Formula & Symmetry & Functional & Result & experimental value \\
\hline
ZnMoN2 & P6_3/mmc & DFT-r2SCAN & density ρ 8.05 g/cm³; cohesive energy of the solid 4.59 eV per atom & - \\
anti-K2NiF4-type Ba4Sb2O & - & r²SCAN+rVV10 & density ρ 5.35 g/cm³; energy above the convex hull of competing phases -63 meV per atom; cohesive energy of the solid 4.29 eV per atom & - \\
CsRbCoH5 & Amm2 & DFT-r2SCAN & density ρ 3.37 g/cm³; cohesive energy of the solid 2.42 eV per atom & - \\
TlBa2TaO6 & C2/m & DFT-r2SCAN & density ρ 8.40 g/cm³; energy above the convex hull of competing phases -38 meV per atom; cohesive energy of the solid 5.79 eV per atom & - \\
In3BP4 & P-43m & DFT-PBEsol & density ρ 4.698 g/cm³; average nearest-neighbor distance 2.229 Å; unit-cell edge length a 5.533 Å; In–neighbour distance averaged over the 4 closest atoms 2.534 Å; B–neighbour distance averaged over the 4 closest atoms 2.047 Å & - \\
TaWB3 & Cmcm & DFT-PBE & density ρ 13.56 g/cm³; energy above the convex hull of competing phases 0 meV per atom; cohesive energy of the solid 7.61 eV per atom; D(EF) 0.29 per eV per atom & - \\
MgZnNBr & Cmcm & DFT-r2SCAN & density ρ 4.22 g/cm³; energy above the convex hull of competing phases 29 meV per atom; cohesive energy of the solid 3.20 eV per atom & - \\
Sr4Mn4O11 & Cmmm & r²SCAN+U & density ρ 5.44 g/cm³; energy above the convex hull of competing phases 28 meV per atom; D(EF) 0.11 per eV per atom & - \\
YTeI & Pmmn & r²SCAN+D4 & density ρ 4.90 g/cm³; energy above the convex hull of competing phases 3 meV per atom & - \\
Nb2N3 & Immm & DFT-r2SCAN & density ρ 6.28 g/cm³; energy above the convex hull of competing phases 28 meV per atom; cohesive energy of the solid 6.56 eV per atom; D(EF) 0.26 per eV per atom & - \\
SrNiCuAs2 & I-4m2 & DFT-r2SCAN & density ρ 6.49 g/cm³; energy above the convex hull of competing phases 35 meV per atom; cohesive energy of the solid 3.87 eV per atom; D(EF) 0.42 per eV per atom & - \\
SrCaCd & P4_2/mcm & DFT-r2SCAN & density ρ 3.53 g/cm³; cohesive energy of the solid 1.87 eV per atom; D(EF) 0.94 per eV per atom & - \\
Pt4Cu3Al & Im-3m & DFT-r2SCAN & density ρ 15.31 g/cm³; cohesive energy of the solid 5.20 eV per atom; D(EF) 0.20 per eV per atom & - \\
ReMn3Os2 & P4/mmm & DFT-r2SCAN & density ρ 14.99 g/cm³; cohesive energy of the solid 5.58 eV per atom; D(EF) 0.674 per eV per atom & - \\
Cs2Po & Fm-3m & DFT-r2SCAN & density ρ 4.12 g/cm³; energy above the convex hull of competing phases -135 meV per atom; cohesive energy of the solid 2.30 eV per atom & - \\
Li2SnTeO6 & Pnn2 & DFT-PBE & density ρ 5.18 g/cm³; energy above the convex hull of competing phases -4 meV per atom; cohesive energy of the solid 4.31 eV per atom & - \\
BN (boron nitride) & R3m & vdW-DF-cx & density ρ 3.47 g/cm³; energy above the convex hull of competing phases 11 meV per atom & BN (cubic (β), F-43m): density 3480 kg/m³ \\
BaHf(BO3)2 & R-3 & DFT-r2SCAN & density ρ 5.53 g/cm³; energy above the convex hull of competing phases -38 meV per atom; cohesive energy of the solid 6.99 eV per atom & - \\
Ti2TaSi & I-4 & DFT-r2SCAN & density ρ 7.76 g/cm³; energy above the convex hull of competing phases -10 meV per atom; cohesive energy of the solid 6.05 eV per atom; D(EF) 0.46 per eV per atom & - \\
LiTiCl3 & P6322 & r²SCAN+U & density ρ 2.52 g/cm³; energy above the convex hull of competing phases 60 meV per atom & - \\
BaFeH8 & P4/nmm & DFT-r2SCAN & density ρ 3.62 g/cm³; energy above the convex hull of competing phases 8 meV per atom; cohesive energy of the solid 2.78 eV per atom & - \\
Sc2ZrC2 & R-3m & DFT-r2SCAN & density ρ 4.19 g/cm³; energy above the convex hull of competing phases 8 meV per atom; cohesive energy of the solid 6.54 eV per atom; D(EF) 0.41 per eV per atom & - \\
Tl4Cu3F12 & R-3 & DFT-r2SCAN & density ρ 7.00 g/cm³; energy above the convex hull of competing phases 41 meV per atom; cohesive energy of the solid 3.50 eV per atom & - \\
MgNiP2S6 & C2/m & r²SCAN+rVV10 & density ρ 2.86 g/cm³; energy above the convex hull of competing phases 10 meV per atom; cohesive energy of the solid 3.89 eV per atom & - \\